ZnAgCuSiSe4 (space group I-4, tetragonal) by PBEsol -> unit-cell volume 353.6 Å³, number of formula units Z 2
antifluorite Li2Se by vdW-DF2 -> unit-cell volume 225.6 Å³, number of atoms in the cell 12
NiRuSi2 (space group Pmc21, orthorhombic) by PET-OMat-S (machine-learned potential) -> unit-cell volume (8 atoms) 103.3 Å³, volume per atom 12.91 Å³
Pt2Mg3K (space group P6/mmm, hexagonal) by r²SCAN+rVV10 -> unit-cell volume 137.9 Å³, number of formula units Z 1
LiB28N28 (space group P2/m, monoclinic) by r²SCAN+rVV10 -> unit-cell volume (Z = 1) 495.9 Å³, volume per atom 8.700 Å³
PaSmSr2O6 (space group P21/c, monoclinic) by r2SCAN -> unit-cell volume 320.0 Å³, number of formula units Z 2, volume per atom 16.00 Å³
ZnCdMg2O4 (space group P4mm, tetragonal) by MACE-MPA-0 (machine-learned potential) -> unit-cell volume 88.82 Å³, number of atoms in the cell 8, volume per atom 11.10 Å³
Be3NF3 (space group Pm-3m, cubic) by PBEsol -> unit-cell volume (7 atoms) 48.53 Å³